DFT results

The neutral Cu_i defect in AlGa6InN8 (F-43m) (32-site supercell) was studied in PBEsol (remark: doubtful), where its total spin moment per cell equals 0.153 μB and its maximum local spin moment equals 0.010 μB.

Holes in SnCuSeF (P4/nmm) was studied in HSE06+SOC, where its S (300 K, doping 1e+18 cm⁻³) equals 611 μV K⁻¹, its S (300 K, doping 1e+19 cm⁻³) equals 413 μV K⁻¹, its S (300 K, doping 1e+20 cm⁻³) equals 221 μV K⁻¹ and its S (300 K, doping 1e+21 cm⁻³) equals 69 μV K⁻¹.

C5H5F3N2O3 (P2_1/c) was studied in r²SCAN+rVV10, where its ΔE(VB1–VB2) equals 0.00 eV.

Within r²SCAN shifted to the HSE06 gap, NbIr3Ba4O12 (R-3m) is found to have a calculated absorption threshold measured from the band-gap energy of 0.47 eV, a photon energy hν at the 10 per micron onset of direct absorption of 1.97 eV and a maximum theoretical PV efficiency for a 0.5-micrometer-thick absorber (direct absorption only) of 18.8 %.

YCo2Al3 (Imma) was studied in r2SCAN, where its mean net atomic charge of Y from Bader analysis equals 1.64 e, its mean net atomic charge of Co from Bader analysis equals -2.34 e and its mean net atomic charge of Al from Bader analysis equals 1.01 e.

PtSeTe on SnS was studied in HSE06 with r²SCAN's spin-orbit shift, where its calculated band gap of SnS equals 2.126 eV and its calculated band gap of PtSeTe equals 1.131 eV.

Within HSE06, Mn3Li4O7 (P-1) is found to have a maximum magnitude of the atomic-sphere moment μ(Mn) of 3.29 μB.

Within r²SCAN+rVV10, CrZnKTe3 (P2_1/m) is found to have an electric field gradient V_zz at K of -0.41 ×10²¹ V/m², a quadrupole asymmetry parameter for potassium of 0.98, a magnitude of the K quadrupole coupling constant of 0.603 MHz, a highest-frequency K NQR line of 0.346 MHz, an electric field gradient V_zz at Zn of -2.47 ×10²¹ V/m² and a quadrupole asymmetry parameter for zinc of 0.04.

RhCuZn2 (I4/mmm) was studied in r2SCAN, where its density of states at the Fermi level equals 0.25 per eV per atom.

Conduction electrons in GeNb3S6 (P6_3/mcm) was studied in HSE06+SOC, where its S (900 K, doping 1e+18 cm⁻³) equals 31 μV K⁻¹, its S (900 K, doping 1e+19 cm⁻³) equals 31 μV K⁻¹, its S (900 K, doping 1e+20 cm⁻³) equals 32 μV K⁻¹ and its S (900 K, doping 1e+21 cm⁻³) equals 39 μV K⁻¹.

Within PBEsol, In2Au2MgCa (P-3m1) (using the SrMgAu2In2 cell parameters) is found to have a min. optical phonon freq. at Γ (imag. as negative) of 26.32 cm^-1.

CuMgO2 (Cmme) was studied in HSE06, where its calculated lowest direct bandgap equals 3.07 eV.

Within PBEsol, AlB2N2P (I-4m2) (uniaxial [001] strain of +1.5%) is found to have a calculated minimum direct band gap of 1.107 eV.

AlPtRhTi (I-4m2) was studied in r2SCAN, where its shear modulus G equals 87.4 GPa, its Young's modulus E equals 231 GPa, its Poisson's ratio ν equals 0.32, its density equals 10.7 g/cc, its incompressibility K equals 215 GPa and its universal elastic anisotropy (A_U) equals 0.92.

C17H12Br2S5 (P-1) was studied in r²SCAN+rVV10, where its enthalpy of formation equals 0.07 eV/atom.

Within r2SCAN, TiCr4RbSe8 (C2/m) is found to have a plasma frequency ω_p of 0.30 eV, a root-mean-square Fermi velocity of 1.01 ×10⁵ m/s, a ρ_0λ product of 622 ×10⁻¹⁶ Ω m², a smallest intraband plasma frequency of 0.23 eV, an ω_p,max of 0.36 eV and a resistivity × MFP along the best axis of 487 ×10⁻¹⁶ Ω m².

Within r2SCAN, Au6Ag15Zn10Ni2 (Cm) (close pair) is found to have a DOS within ~0.4 eV of E_F of 0.333 states/eV per atom.

Within r²SCAN+U+rVV10, TiTl2RbI6 (P1) is found to have a magnitude of the Ti quadrupole coupling constant of 48.5 MHz and a highest-frequency Ti NQR line of 10.4 MHz.

Bi2Y4PSe (P2/m) was studied in r²SCAN+rVV10, where its ⟨V_Bader⟩(Y) equals 16.4 Å^3, its ⟨V_Bader⟩(Bi) equals 41.6 Å^3, its ⟨V_Bader⟩(P) equals 33.3 Å^3 and its ⟨V_Bader⟩(Se) equals 33.2 Å^3.

Within SevenNet-0 (machine-learned potential), KUF6 (R-3) is found to have an atomic volume of 17.9 A^3/atom.

Within r2SCAN, Sn5Pd2La4 (C2/m) is found to have an ε_2 at 0.5 eV excluding the intraband (Drude) term of 38, an ε_2 at 0.75 eV excluding the intraband (Drude) term of 27, an ε_2 at 1 eV excluding the intraband (Drude) term of 26, an ε_2 at 1.25 eV excluding the intraband (Drude) term of 23, an ε_2 at 1.5 eV excluding the intraband (Drude) term of 22 and an ε_2 at 2 eV excluding the intraband (Drude) term of 21.

Within r2SCAN, In3Mn2Hf3 (P-62m) is found to have a ⟨V_Bader⟩(Hf) of 16.6 Å^3, a ⟨V_Bader⟩(Mn) of 18.1 Å^3 and a ⟨V_Bader⟩(In) of 24.0 Å^3.

Ti2CrSi2 (P4/mbm) was studied in r2SCAN, where its atomic volume equals 14.0 A^3/atom.

Within r2SCAN, the Pt3Ir3Zr2 (20-21) surface (P6_3/mmc) is found to have a surface energy per unit area of 2.53 J/m².

Rb2HTeI (R3m) was studied in HSE06, where its calculated lowest direct bandgap equals 3.64 eV and its calculated band gap with SOC equals 3.38 eV.

Within r²SCAN+SOC, electrons in Cs3Bi (Fm-3m) (remark: The undoped crystal's own electrons and holes change the coefficient by 10 μV/K or more up to 10¹⁸ per cm³ at 900 K, and the second set's often at heavier doping and lower temperature too. Those values hang on the gap, and on giving electrons and holes the same relaxation time. r2SCAN usually makes a gap too narrow. HSE06 gives these bands a gap of 0.54 eV) is found to have a peak thermoelectric power factor per relaxation time at 300 K for a thermopower magnitude of 100 μV/K or more of 1.5 ×10¹⁰ W/(m K² s).

Within r2SCAN, SnIn7Pt4Rh2 (Pm) (uniaxial [100] strain of +1.6%) is found to have a DOS within ~0.4 eV of E_F of 0.477 states/eV per atom, an energy relative to the unstrained structure of 0.502 meV per atom and an axial stress under uniaxial loading (tensile positive) of 0.499 GPa.

Within r2SCAN, BaPt(SO4)2 (C2/m) is found to have a nearest-neighbour bond length d(S–O) of 1.44 Å, a nearest-neighbour bond length d(Pt–O) of 2.02 Å and a nearest-neighbour bond length d(Ba–O) of 2.71 Å.

MgF2(100) (P4_2/mnm)/KLuS2(10-11) (R-3m) was studied in r²SCAN+rVV10 with HSE06 band edges, where its ΔE_v (MgF2 relative to KLuS2) equals -5.72 eV and its ΔE_c (MgF2 relative to KLuS2) equals 0.625 eV.

Al3Ru2La2 (C2/m) was studied in r2SCAN, where its bulk elastic modulus equals 94 GPa.

Within r2SCAN, Ga4Mg4Sr3 (Immm) is found to have a reflectivity for light of wavelength 450 nm of 52 %, a reflectivity for light of wavelength 550 nm of 43 %, a reflectivity for light of wavelength 633 nm of 57 % and a reflectivity for light of wavelength 650 nm of 58 %.

BiCoTi (F-43m) was studied in r2SCAN, where its maximum polar-mode LO frequency ω_LO equals 299 cm^-1.